Calculated properties

HSEsol predicts that α-Bi2O2(SeO3) (remark: of the electrons alone, at long wavelengths) has a refractive index of 2.11 and a birefringence of 0.116.